Q: What does mTASK give for Al$_2$SeSCl$_2$ (space group Pm)?
A: The onset of strong absorption (10 per μm) is 6.740 eV, the reflectance at 589 nm is 8.087 %, the refractive index at 589 nm is 1.795, the extinction coefficient at 589 nm is 0.000, the refractive index at 193 nm is 2.309 and the extinction coefficient at 193 nm is 0.088.

Task: estimate the PBEsol result for K$_2$LiRhF$_6$ (space group Fm$\bar{3}$m).
Answer: onset of strong absorption (10 per μm) 5.252 eV, reflectance at 589 nm 7.418 %, refractive index at 589 nm 1.748, extinction coefficient at 589 nm 0.033, refractive index at 193 nm 2.616 and extinction coefficient at 193 nm 0.467

Task: estimate the HSE06 result for MgCdGe$_2$P$_3$As (space group P1).
Answer: onset of strong absorption (10 per μm) 2.564 eV, reflectance at 589 nm 32.47 %, refractive index at 589 nm 3.647, extinction coefficient at 589 nm 0.085, refractive index at 193 nm 1.774 and extinction coefficient at 193 nm 2.553

Task: estimate the DD-r²SCANH result for ScInCrO6 (space group Fmm2).
Answer: onset of strong absorption (10 per μm) 4.057 eV, reflectance at 589 nm 15.38 %, refractive index at 589 nm 2.291, extinction coefficient at 589 nm 0.000, refractive index at 193 nm 2.055 and extinction coefficient at 193 nm 1.037

Task: estimate the r2SCAN result for rhombohedral AgBiSe$_2$ (space group R$\bar{3}$m).
Answer: onset of strong absorption (10 per μm) 1.610 eV, reflectance at 589 nm 58.87 %, refractive index at 589 nm 6.829, extinction coefficient at 589 nm 2.263, refractive index at 193 nm 1.015 and extinction coefficient at 193 nm 1.432